First-principles data

## Sc2Zn3Ge (Fmmm)
vdW-DF3-opt2 results
unit cell volume (48 atoms): 806.9 Å³

## Ge3Si (Pmm2)
PBEsol results
unit cell volume: 175.9 Å³
number of formula units Z: 2

## Ti3CAs (Cmcm)
r2SCAN results
unit cell volume: 273.8 Å³
number of atoms in the cell: 20
volume per atom: 13.69 Å³

## Sc6CuSn2 (P-62m)
r2SCAN+rVV10 results
unit cell volume (Z = 1): 199.4 Å³
volume per atom: 22.16 Å³

## SnSiO4 (Pmn2_1)
PET-OMat-S (machine-learned potential) results
unit cell volume: 122.8 Å³
number of formula units Z: 2
volume per atom: 10.24 Å³

## K2HgO2 (I4/mmm)
r2SCAN+rVV10 results
unit cell volume: 206.6 Å³
number of atoms in the cell: 10
volume per atom: 20.66 Å³

## Sr4Cu (Pm-3m)
r2SCAN results
unit cell volume (Z = 1): 234.8 Å³

## Pm2Pd6B (P4/mmm)
r2SCAN results
unit cell volume (9 atoms): 152.0 Å³

## InAl3Sb4 (Pmm2)
LDA results
unit cell volume: 227.0 Å³
number of formula units Z: 1
volume per atom: 28.37 Å³

## Nowotny chimney-ladder Mn15Si26
PBEsol results
unit cell volume: 1909 Å³
number of formula units Z: 4

## Nb3Mo5 (Amm2)
TM results
unit cell volume (16 atoms): 261.1 Å³
volume per atom: 16.32 Å³

## PtNiGe2 (Pmc21)
PBEsol results
unit cell volume (8 atoms): 117.1 Å³

## CoSn (P21/m)
optPBE-vdW results
unit cell volume: 66.29 Å³
number of atoms in the cell: 4

## Ti2Ag2CoCuAl2 (P-4m2)
PBEsol results
unit cell volume (Z = 1): 115.2 Å³

## K3Cu2GeP3 (Cmcm)
r2SCAN results
unit cell volume: 832.0 Å³
number of formula units Z: 4

## CaMnBi2 (P4/nmm)
PET-OMat-S (machine-learned potential) results
remark: not the ground state
unit cell volume (8 atoms): 223.0 Å³